DFT results

[revTPSS] TaPt9Pb2 [P-3m1]: net magnetic moment per formula unit = 0.00 μB
[r²SCAN] Li₃CdGeP₃ [Cc, no. 9]: magnetic moment = 0.00 μB/formula unit